Computed values

When Ru₂Pd (P-3m1, trigonal) is calculated with r2SCAN meta-GGA, the net moment m per formula unit is 0.00 Bohr magnetons. We ran r2SCAN+rVV10 on PdAu₂Te₆ (P-31m, trigonal) and found that its net moment m per formula unit is 0.00 Bohr magnetons. We ran r2SCAN+rVV10 on Nb3Rh7 (Cmmm) and found that its net moment m per formula unit is 0.00 Bohr magnetons. When CuMnAs (P4/nmm, tetragonal) is calculated with HSE12 (remark: not the ground state; doubtful: it relaxed to a cell whose proportions differ from the given one's by over 8%), the net moment m per formula unit is 4.93 Bohr magnetons. When Rb2CoF5 (C2/m) is calculated with r2SCAN meta-GGA, the net moment m per formula unit is 0.00 Bohr magnetons. We ran r2SCAN meta-GGA on EuAl2Ge2 (P-3m1) and found that its net moment m per formula unit is 6.93 Bohr magnetons. When chalcopyrite BeSiAs2 (I-42d) is calculated with HSEsol, the net moment m per formula unit is 0.00 Bohr magnetons. We ran r2SCAN+rVV10 on Au₂RuSe₃ (C2/m, monoclinic) and found that its net moment m per formula unit is 0.00 Bohr magnetons. When Rb3NaNp2Se6 (C2/m) is calculated with r2SCAN+rVV10, the net moment m per formula unit is 0.00 Bohr magnetons. When Np₃Pt₃Ga₈ (Immm, orthorhombic) is calculated with r2SCAN meta-GGA (remark: the magnetic order is undecided), the net moment m per formula unit is 12.57 Bohr magnetons. When KAgBr₂ (P3m1, trigonal) is calculated with r2SCAN+rVV10, the net moment m per formula unit is 0.00 Bohr magnetons. When Na2ZnCl2F2 (I4/mmm) is calculated with r2SCAN+rVV10, the net moment m per formula unit is 0.00 Bohr magnetons. When CrCTe (Pmn2₁, orthorhombic) is calculated with DFT-LDA (remark: another spin order may be lower), the net moment m per formula unit is 2.17 Bohr magnetons. We ran r2SCAN meta-GGA on Sc₈As₄Se₃ (C2/m, monoclinic) and found that its net moment m per formula unit is 0.00 Bohr magnetons. When Mn₅Pt₄Au (P4/mmm, tetragonal) is calculated with DFT-LDA (remark: not the ground state), the net moment m per formula unit is 21.33 Bohr magnetons. We ran r2SCAN+SOC on LiEuBi (P6₃/mmc, hexagonal) (remark: another spin order may be lower) and found that its net moment m per formula unit is 7.00 Bohr magnetons. When MnPdPtO₆ (P-31c, trigonal) is calculated with revPBE0 (remark: other calculations of this phase find no net moment), the net moment m per formula unit is 3.00 Bohr magnetons. We ran r2SCAN meta-GGA on Gd-211 (Gd-211) and found that its net moment m per formula unit is 0.00 Bohr magnetons. When Na2HgS2 (C2/m) is calculated with r2SCAN+rVV10, the net moment m per formula unit is 0.00 Bohr magnetons. We ran r2SCAN meta-GGA on Ir₆InSn₂B₃ (P-62m, hexagonal) and found that its net moment m per formula unit is 0.00 Bohr magnetons. We ran r2SCAN meta-GGA on LiCoMnO₄ (Imma, orthorhombic) and found that its net moment m per formula unit is 0.00 Bohr magnetons. We ran HSE06 hybrid DFT on MgTe₃O₈ (C2/c, monoclinic) and found that its net moment m per formula unit is 0.00 Bohr magnetons. When Li2CuAs (F-43m) is calculated with r2SCAN+rVV10, the net moment m per formula unit is 0.00 Bohr magnetons. We ran r2SCAN meta-GGA on FeSi₂ (iron disilicide) (Cmce, orthorhombic) and found that its net moment m per formula unit is 0.00 Bohr magnetons. We ran DFT (PBEsol) on LuVPO (Pmma, orthorhombic) and found that its net moment m per formula unit is 0.00 Bohr magnetons. We ran TASK on Pt₅NiCu₄ (P4/mmm, tetragonal) and found that its net moment m per formula unit is 1.94 Bohr magnetons. We ran r2SCAN+U on AgMn(PO₄)₂ (P-1, triclinic) and found that its net moment m per formula unit is 2.00 Bohr magnetons. We ran r2SCAN meta-GGA on 211 MAX phase vanadium aluminium carbide and found that its net moment m per formula unit is 0.00 Bohr magnetons. When CuC₆N₂H₁₆Br₄ (P-1, triclinic) is calculated with r2SCAN+rVV10 (remark: the magnetic order is undecided), the net moment m per formula unit is 0.00 Bohr magnetons. We ran r2SCAN meta-GGA on MnBe₃ (P-4m2, tetragonal) and found that its net moment m per formula unit is 0.00 Bohr magnetons. When V₂TiReS₈ (Pmm2, orthorhombic) is calculated with vdW-DF2 (remark: another spin order may be lower), the net moment m per formula unit is 1.14 Bohr magnetons. When LiHoGe (P-62m, hexagonal) is calculated with r2SCAN meta-GGA (remark: 4f moments left out), the net moment m per formula unit is 0.00 Bohr magnetons.